First-principles data

N₅Ta₃TiV (space group P3m1)
functional: PBEsol+DMFT
γ: 8.00 mJ/(mol K²)